{"compound": "CuPd (110) on top of Al2O3 (01−12) (corundum structure)", "method": "r2SCAN+rVV10", "remark": "this method failed a lab check: a work of adhesion's change between two substrates", "interfacial cleavage energy [J/m^2]": 1.31, "W_ad (capped at 2γ_metal) [J/m^2]": 1.31, "contact angle [degrees]": 109}
{"compound": "Fm-3m Al (111)/Fm-3m Na2Se (111) interface", "method": "r2SCAN+rVV10", "remark": "this method failed a lab check: work of separation", "work of separation (WoS) [J/m^2]": 0.372}
{"compound": "Pnma BaH2(001) on Fm-3m Rb2PtCl6(111)", "method": "r2SCAN+rVV10", "work of separation (WoS) [J/m^2]": 0.38, "minimum interfacial distance [Å]": 2.85, "interface dipole [eV]": -0.72}
{"compound": "I4/mcm Ta2Ni (211)/Fm-3m LiH (100) interface", "method": "r2SCAN+rVV10", "remark": "this method failed a lab check: work of separation", "work of separation (WoS) [J/m^2]": 1.73}
{"compound": "Fm-3m Li3Sb(110) on Fm-3m K2S(110), fit 3", "method": "r2SCAN+rVV10", "work of separation (WoS) [J/m^2]": 0.586, "minimum interfacial distance [Å]": 2.26, "interface dipole [eV]": 2.57}
{"compound": "Fm-3m Ca (100)/P-6m2 TaN (10-10) interface", "method": "r2SCAN+rVV10", "work of separation (WoS) [J/m^2]": 1.91, "minimum interfacial distance [Å]": 2.31, "contact potential difference Φ(Ca) − Φ(TaN) [eV]": -2.62}
{"compound": "Fm-3m Ni(100) on Fm-3m LiBr(100)", "method": "r2SCAN+rVV10", "remark": "this method failed a lab check: work of separation", "work of separation (WoS) [J/m^2]": 0.644}
{"compound": "P42/mnm TiO2 (101)/R3m InGaZnO4 (11-20) interface", "method": "r2SCAN+rVV10", "work of separation (WoS) [J/m^2]": 1.18, "minimum interfacial distance [Å]": 1.78, "interface dipole [eV]": 0.91}